DFT results

| formula | space group | functional | result | experimental value |
|---|---|---|---|---|
| MgAs2O4 | P42/mbc | r2SCAN | constant-volume heat capacity at 50 K 21.0 J/(mol K); constant-volume heat capacity at 100 K 53.9 J/(mol K); constant-volume heat capacity at 200 K 103.6 J/(mol K); constant-volume heat capacity at 298 K 131.6 J/(mol K); constant-volume heat capacity at 600 K 161.0 J/(mol K); constant-volume heat capacity at 1000 K 169.4 J/(mol K) | - |
| Nb-Co-Pt compound NbCoPt2 | P4/mmm | r2SCAN | E_hull 111 meV/atom; cohesive energy of the solid 6.10 eV per atom; DOS at the Fermi level 0.50 per eV per atom; band value of the electronic specific heat coefficient 4.72 mJ/(mol K²); density 15.38 g cm⁻³; DFT+SOC formation energy -0.462 eV per atom | - |
| Cs4SiTe4 | P-43n | r2SCAN+rVV10 | phonon entropy at 50 K 133.2 J/(mol K); phonon entropy at 100 K 252.0 J/(mol K); phonon entropy at 200 K 391.5 J/(mol K); phonon entropy at 298 K 477.0 J/(mol K); phonon entropy at 600 K 631.8 J/(mol K); phonon entropy at 1000 K 746.1 J/(mol K) | - |
| nickel silicide (Ni5Si2) | Cccm | r2SCAN | E_hull 45 meV/atom; cohesive energy of the solid 5.09 eV per atom; DOS at the Fermi level 0.49 per eV per atom; band value of the electronic specific heat coefficient 8.12 mJ/(mol K²); density 7.66 g cm⁻³ | Ni5Si2 (hexagonal, P321): density 7.58 g/cm³ |